Computed values

compound & space group & system & functional & remark & result \\
\hline
wurtzite-derived Mg$_{2}$SbN$_{3}$ & - & - & DFT (r2SCAN) & - & electronic permittivity by r2SCAN 4.99 \\
triclinic EuFeP$_{2}$O$_{7}$ & No. 2 & - & r2SCAN+U & - & volume 12.2 Å³ per atom \\
orthorhombic Ti$_{2}$TaGe$_{6}$ & No. 21 & - & DFT (r2SCAN) & - & bulk modulus 139 GPa \\
langasite-type Ba$_{3}$Ga$_{3}$NbSi$_{2}$O$_{14}$ & - & - & DFT (r2SCAN) & - & isochoric specific heat at 298 K 0.425 J/(g K) \\
tetragonal TaWGeSi$_{3}$ & No. 99 & +1.6% biaxial strain in the (100) plane & hybrid DFT (HSE06) & - & calculated band gap 0.00 eV \\
Pnnm CaCl2(010) on P6322 CaTa4O11(10-12) & - & - & r2SCAN+rVV10 & - & work of separation 0.963 J/m²; shortest distance across 2.26 Å; interface dipole 0.545 eV \\
NaBrO2 & P21/c & - & DFT (r2SCAN) & - & mean Bader basin volume (Na) 9.4 Å³; mean Bader basin volume (Br) 22.8 Å³; mean Bader basin volume (O) 17.6 Å³ \\
monoclinic KAgRe$_{2}$O$_{8}$ & No. 12 & - & r2SCAN shifted to the HSE06 gap & - & onset of direct absorption at 1 per μm 4.21 eV; calculated onset above band gap 0.08 eV; onset of direct absorption at 10 per μm 4.58 eV; direct absorption at 589 nm 0.00 per μm; efficiency of an ideal solar cell 0.5 μm thick by direct absorption 0.0 % \\
orthorhombic CaAg$_{4}$P$_{2}$ & No. 65 & at 5 GPa & hybrid DFT (HSE06) & - & lowest optical phonon at the zone centre (negative if imaginary) 77.39 cm⁻¹ \\
hexagonal Ni$_{3}$N & No. 187 & - & PET-OMat-S (machine-learned potential) & - & lowest optical phonon at the zone centre (negative if imaginary) 115.8 cm⁻¹ \\
tetragonal MnFe$_{2}$Pt$_{9}$ & No. 123 & - & DFT (r2SCAN) & - & states at Fermi level with spin-orbit coupling 0.58 per eV per atom; cohesive energy with spin-orbit coupling 5.25 eV/atom \\
BaF2 & - & F migration by the vacancy mechanism, fluorite-type, charge +1 & RPA+ on HSE06's orbitals & - & migration barrier (one hop, over the shortest distance, 3.10 Å) 0.39 eV \\
monoclinic NiF$_{3}$ & No. 10 & - & hybrid DFT (HSE06) & - & calculated band gap 4.95 eV \\
tetragonal Sc$_{5}$Ni$_{2}$Si & No. 140 & - & DFT (r2SCAN) & - & electrons per atom (filled shells, Sc 3d) 1.9; band centre from the Fermi level (filled shells, Sc 3d) -1.62 eV; electrons per atom (filled shells, Ni 3d) 8.9; band centre from the Fermi level (filled shells, Ni 3d) -2.16 eV; electrons per atom (filled shells, Si 3p) 3.5; band centre from the Fermi level (filled shells, Si 3p) -2.44 eV \\
orthorhombic La$_{2}$RhIr & No. 38 & - & DFT (r2SCAN) & - & elastic constant (C44) 19.6 GPa; elastic constant (C55) 37.0 GPa; elastic constant (C66) 16.0 GPa \\
Na2Tm2B2TeO10 & P21/c & - & DFT (r2SCAN) & - & mean phonon frequency (Na) 169 cm-1; mean phonon frequency (Tm) 144 cm-1; mean phonon frequency (B) 903 cm-1; mean phonon frequency (Te) 264 cm-1; mean phonon frequency (O) 485 cm-1 \\
orthorhombic MoRu$_{3}$P$_{2}$ & No. 26 & - & DFT (r2SCAN) & - & density 9.61 g/cm³; energy above competing phases -33 meV/atom; cohesive energy 5.76 eV/atom; states at Fermi level 0.34 per eV per atom \\
beta-Ga$_{2}$O$_{3}$ & - & beryllium–zirconium complex (Be$_{Ga}$–Zr$_{Ga}$) & hybrid DFT (HSE06) & - & binding energy (positive if they attract) (Fermi level at the host's own trapped hole's level) -0.21 eV; binding energy (positive if they attract) (Fermi level at mid-gap) 0.62 eV; binding energy (positive if they attract) (Fermi level at the conduction band's bottom) 0.62 eV; binding energy (positive if they attract) (between neutral defects) 3.61 eV \\
PbFCl-type HoSF & - & - & DFT (r2SCAN) & without LO-TO splitting & top optical phonon 376 cm⁻¹ \\
orthorhombic MgAu$_{3}$Al & No. 47 & - & DFT (r2SCAN) & - & states at the Fermi level per eV per atom of its element (Au 5d) 0.069; states at the Fermi level per eV per atom of its element (Al 3p) 0.36 \\
monoclinic Ba$_{2}$FeV$_{2}$O$_{9}$ & No. 11 & - & r2SCAN+U & - & field gradient Vzz (Fe) 2.91 ×10²¹ V/m²; field gradient's asymmetry (Fe) 0.83 \\
tetragonal CaAg$_{2}$TiS$_{4}$ & No. 121 & - & DFT (r2SCAN) & - & gap slope with pressure -52.9 meV/GPa; calculated gap slope with log volume 2.55 eV; calculated least direct gap slope with log volume -0.05 eV; hydrostatic bulk modulus 48.3 GPa \\
orthorhombic Li$_{2}$Sr$_{2}$Ge$_{3}$ & No. 63 & - & DFT (r2SCAN) & - & interband ε2 (3 eV) 11; interband ε2 (5 eV) 7.2 \\
tetragonal BeZnSn$_{2}$As$_{4}$ & No. 82 & tin-site chromium, site 2d at 0 0.5 0.75 & r2SCAN with HSE06 band edges & - & transition level above valence band (0/-1) 0.45 eV; transition level below conduction band (0/-1) 0.70 eV; transition level above valence band (-1/-2) 1.09 eV; transition level below conduction band (-1/-2) 0.06 eV \\